Q: What does GGA-PBEsol give for Ra2NaAg3Si2S8 (#3)?
A: The average nearest-neighbor distance around Ag (CN = 2) is 2.557 Å and the average nearest-neighbor distance around Na (CN = 2) is 2.681 Å.